BaMgAgGe₂ in I4̄m2 by r2SCAN → λ 0.25, partial λ of the lowest three phonon branches relative to λ_tot 23 %, superconducting Tc 0.00 K, Tc (anisotropic) 0.00 K, phonon-enhanced Sommerfeld coefficient 3.9 mJ/(K² mol of formula units), total DOS at the Fermi level (both spins) 0.26 per eV per atom
Ca₄ZnGa₂ in R3̄m by r2SCAN → width of the hyperbolic region 0.00 eV, interband ε2 averaged over 800–2500 nm 32
C₁₀H₁₀N₄O₂ in C2/c by r2SCAN+rVV10 → bulk modulus K 13 GPa
Pnnm CrB4(100) on F-43m AlSb(110) by r2SCAN+rVV10 with HSE06 band edges (remark: this method failed a lab check: a barrier's change between two metals on one substrate) → n-type Schottky barrier height 1.04 eV, p-type Schottky barrier height 0.52 eV
C₁₀H₁₀AgBF₄N₄S in P2₁2₁2 by r2SCAN+rVV10 → ∂Eg/∂p -31.1 meV/GPa, computed ∂Eg/∂(ln V) 0.54 eV, computed dE_g^dir/d ln V 0.49 eV, hydrostatic bulk modulus 17.3 GPa
Nd₂NiMnO₆ in P2₁/c by r2SCAN+U → shear modulus 85.0 GPa, Young modulus 220 GPa, Poisson's ratio (μ) 0.29, ρ_calc 7.23 g/cm^3, hydrostatic bulk modulus 174 GPa, universal anisotropic index 0.30
CaTaF7 in P21/m by HSE06 → ion-clamped dielectric constant 2.36, refractive index (RI) 1.53, birefringence Δn 0.026, normal-incidence reflectance below the band gap 0.045, electronic polarizability 8.07 Å³ per formula unit
GaAl₂ in Pnma by r2SCAN → optical dielectric constant (real part, 633 nm) -61, imaginary part of the relative permittivity at 633 nm 27
TeSe2 in P-3m1 by HSE06 → computed Eg (direct) 0.33 eV
CsGaMo₂O₈ in P3̄m1 by r2SCAN → ΔHf -2.18 eV atom⁻¹
HfRh₂Pt in P4/mmm by MACE-MPA-0 (machine-learned potential) → cell volume per atom 15.8 A^3/atom
MgCo in Fd3̄m, neutral v_Co defect (site 1 of 2), 24-atom supercell by LDA → DOS within ~0.4 eV of EF 1.103 states/eV per atom, spin polarisation near the Fermi level -47.01 %, total spin moment per cell 12.26 μB, maximum local spin moment 1.372 μB
Tl₂CePuS₄ in P2/m by r2SCAN+rVV10 → magnetization M 0.00 Bohr magnetons per atom
ScZrPd₂ in P4/mmm by r2SCAN → optical dielectric constant (real part, 633 nm) -7.3, imaginary part of the relative permittivity at 633 nm 6.7
NbWFe₄ in F4̄3m by r2SCAN → EFG Vzz (Nb) 0.00 ×10²¹ V/m², EFG Vzz (W) 0.00 ×10²¹ V/m², EFG Vzz (Fe) -3.56 ×10²¹ V/m², η of the EFG at Fe 0.00
MgPtCl₄ in Cmmm by r2SCAN → ΔHf -1.22 eV atom⁻¹
YAuSi in P6₃mc by PBEsol → magnetization M 0.00 Bohr magnetons per atom
Sc₂Co₃Ga in R3̄m, +0.5% [11̄00] uniaxial strain by PBEsol → lowest optical phonon frequency at Γ (imaginary shown as negative) 96.05 cm^-1
PdTe₂ in P3̄m1, N_Te defect, site fraction 1/18 by LDA → DOS within ~0.4 eV of EF 0.503 states/eV per atom
(112)-oriented Ba₂La₂FeCrTi₂O₁₂ surface in Pm by r2SCAN → surface energy per unit area 1.18 J/m²
K₂Cd₃O₄ in C2/c by r2SCAN → conduction-band effective mass 0.33 m_e
Ca₂AgAu₂ in Immm by r2SCAN → ΔHf -0.67 eV atom⁻¹
CsAuF₆ in R3̄ by r2SCAN → ∂Eg/∂p -19.5 meV/GPa, computed ∂Eg/∂(ln V) 0.29 eV, computed dE_g^dir/d ln V 0.29 eV, hydrostatic bulk modulus 15.0 GPa
Zr₄In₃Al in P4/mmm by r2SCAN → average Bader charge of Zr 0.84 e, average Bader charge of In -0.85 e, average Bader charge of Al -0.83 e